{"formula": "Sr2ZnCoO2S2", "sg": "P3m1", "xc": "r2SCAN", "net spin moment [μB/atom]": 0.00}
{"formula": "Ag1 Co1 Pd2 Sc4", "sg": "R-3m, #166", "xc": "r2SCAN", "maximum ρλ over the transport axes [×10⁻¹⁶ Ω m²]": 37.2}
{"formula": "S1 Se7 Sn3 Ti1", "sg": "P3m1, #156", "case": "P = 2 GPa", "xc": "r2SCAN+rVV10", "calculated direct gap Eg,dir [eV]": 0.480}
{"formula": "Al1 Ca3 N1", "sg": "Pm-3m, #221", "xc": "r2SCAN", "second-order elastic constant C11 [GPa]": 98.0, "second-order elastic constant C12 [GPa]": 31.8, "second-order elastic constant C44 [GPa]": 44.3}
{"formula": "Mg2TeSe", "sg": "Cm", "case": "Pm on Mg's site, site 2a at 0.75 0 0.21", "xc": "r2SCAN+rVV10 with HSE06 band edges", "remark": "further charges may be stable; 4f levels left out", "(1+/0) thermodynamic transition level above the valence band edge [eV]": 2.36, "(1+/0) thermodynamic transition level below the conduction band edge [eV]": 0.65}
{"formula": "Br4 In1 Na1", "sg": "I-4, #82", "xc": "PET-OMat-S+D3(BJ) (machine-learned potential)", "elastic constant C11 [GPa]": 1.55, "elastic constant C12 [GPa]": 8.32, "elastic constant C13 [GPa]": 5.54, "elastic constant C33 [GPa]": 6.86, "elastic constant C44 [GPa]": 3.81}
{"formula": "Cs2ZnCl4", "sg": "I4/mmm", "xc": "HSE06", "lowest ω_opt(Γ) (< 0 if imaginary) [cm^-1]": -70.45}
{"formula": "Co1 Mn2 Ti1", "sg": "F-43m, #216", "xc": "r2SCAN", "density of states at the Fermi level [per eV per atom]": 0.45}